crystal  symmetry  method  distance to the convex hull [meV per atom]  atomization energy per atom [eV per atom]  N(EF) [per eV per atom]  bare linear specific-heat coefficient γb [mJ/(mol K²)]  mass density [g/cc]
V3B3C  Cmcm, #63  r2SCAN  21  6.51  0.37  6.02  5.52